HSE run on Cs1 I4 K1 Rb2 (space group P2/m, no. 10) finished: computed energy band gap = 4.89 eV
r2SCAN+SOC run on TiMo2NbC4 (space group Pmm2) finished: computed energy band gap = 0.00 eV
AM05 run on Bi2 Ga1 Ti3 Zr3 (space group P-62m, no. 189) finished: computed energy band gap = 0.00 eV
HSE run on Cd1 F6 Hg1 Ni1 (space group P-31c, no. 163) finished: computed energy band gap = 3.49 eV
HSE run on Cl1 I2 Sb1 (space group Imm2, no. 44) finished: computed energy band gap = 2.29 eV
DFT-LDA run on Ag1 Cu3 (space group P4/mmm, no. 123) finished: computed energy band gap = 0.00 eV
HSE run on Nb2 Re1 Zn1 (space group P4/mmm, no. 123) finished: computed energy band gap = 0.00 eV
r²SCAN run on sillenite Bi12ZnO20 finished: computed energy band gap = 0.00 eV; vs experiment: band gap 2.69 eV
r2SCAN+rVV10 run on As1 Ge1 Ir1 (space group Pmn21, no. 31) finished: computed energy band gap = 0.05 eV
DD-RSH-CAM run on Cl4 In2 Rb1 Tl1 (space group P2/m, no. 10), +2.4% biaxial strain in the (010) plane finished: computed energy band gap = 3.73 eV
GW (G₀W₀@r2SCAN) run on As4 Ga2 Si1 Zn1 (space group I-42m, no. 121) finished: computed energy band gap = 1.80 eV
HSE run on Ba2AgO2F (space group R-3m) finished: computed energy band gap = 4.08 eV